Simulation summary

- Rb2NaHoF6 (I4/m): hybrid DFT (HSE06) unit-cell volume (Z = 2) 352.6 Å³
- monoclinic Al12 As1 P9 Sb2 (Cm): DFT (r2SCAN) unit-cell volume 1057 Å³, number of formula units Z 2
- trigonal In2 O9 Sc4 (P-3c1): hybrid DFT (HSE06) unit-cell volume 360.0 Å³, number of atoms in the cell 30
- triclinic Br3 V1 (P-1): r2SCAN+U+rVV10 unit-cell volume 219.9 Å³, number of atoms in the cell 8
- trigonal B2 Be1 Sc1 (P-3m1): DFT (r2SCAN) unit-cell volume (8 atoms) 82.96 Å³
- Mg2TiO4 (C2/m): r2SCAN+D3(BJ) unit-cell volume 160.5 Å³, number of atoms in the cell 14
- orthorhombic Hf2 Pt1 Si3 (Fmmm): DFT (r2SCAN) unit-cell volume 797.1 Å³, number of atoms in the cell 48
- monoclinic Cu2SiS3 (Cc): r2SCAN+rVV10 unit-cell volume 413.4 Å³, number of formula units Z 4
- tetragonal B1 F4 Li1 (I41/amd): DFT-PBEsol unit-cell volume 237.4 Å³, number of atoms in the cell 24
- La7As5P (Cmcm): r2SCAN+rVV10 unit-cell volume 1556 Å³, number of atoms in the cell 52, volume per atom 29.93 Å³
- triclinic S3 Sr2 (P-1): DFT-PBEsol unit-cell volume 126.2 Å³, number of formula units Z 1
- rhombohedral Pr2 Th3 (R-3m): rev-vdW-DF2 unit-cell volume (hexagonal axes) 489.5 Å³, number of atoms in the cell 15, volume per atom 32.63 Å³
- monoclinic Au1 C2 Na1 (C2/m): MACE-MPA-0 (machine-learned potential) unit-cell volume 147.0 Å³, number of formula units Z 2
- tetragonal Cu1 Mg1 Zn2 (I4/mmm): DFT-PBEsol unit-cell volume 113.7 Å³, number of formula units Z 2, volume per atom 14.22 Å³
- Pb4SSe2Te (Cccm): DFT-PBEsol unit-cell volume 923.3 Å³, number of atoms in the cell 32
- AgMo3O10 (P-4m2): r2SCAN+U unit-cell volume (14 atoms) 271.9 Å³